1. iron indium chromium oxide FeInCr2O8 in C2/m: r²SCAN+U B/G 1.90, compressional wave velocity 5.86 km s⁻¹, shear sound velocity 3.26 km s⁻¹, average elastic wave velocity v_m 3.63 km s⁻¹, Debye temperature 463 K, κ_min 1.3 W/(m·K)
2. tin antimonide Sn3Sb4 in R-3m: r²SCAN+rVV10 elastic shear modulus 30 GPa, elastic modulus (E) 73 GPa